Computed values

PET-OMat-S (machine-learned potential) predicts that Cu2InSb2 (P-3m1, #164) (remark: doubtful: it relaxed to a cell whose proportions differ from the given one's by over 8%) has a volume of the unit cell of 114.0 Å³ and a number of atoms in the cell of 5.
PBEsol gives magnesiochromite (magnesium chromite) (remark: not the ground state) a volume of the unit cell (56 atoms) of 577.6 Å³.
r²SCAN predicts that Ti4InSn (C2/m, #12) has a volume of the unit cell (Z = 2) of 219.5 Å³.
r²SCAN predicts that LuPo (lutetium polonide) (Fm-3m, #225) (remark: doubtful) has a volume of the unit cell of 239.4 Å³ and a number of atoms in the cell of 8.